Calculated properties

Q: What does r2SCAN give for Ni3Ga7 (Im-3m)?
A: The volume of the conventional unit cell is 585.2 Å³ and the number of formula units Z is 4.

Q: What does PBE give for orthorhombic Pb₄SSeTe₂ (Pmm2)?
A: The volume of the conventional unit cell (8 atoms) is 255.7 Å³.

Q: What does HSE06 give for ZrNb2O6 (P21/c)?
A: The volume of the conventional unit cell (Z = 2) is 216.2 Å³.

Q: What does PET-OMat-S (machine-learned potential) give for monoclinic yttrium scandium nitride (YSc₂N₃) (C2/m)?
A: The volume of the conventional unit cell (24 atoms) is 302.4 Å³.